Simulation summary

When tetragonal Ca3NiN2O (P4/mmm) is calculated with HSE06 (remark: not the ground state), the net magnetic moment is 2.00 μB/formula unit.
When tetragonal Mo3Al2GeSi3 (I4mm) is calculated with r2SCAN+rVV10, the total spin moment is 0.00 μB/formula unit.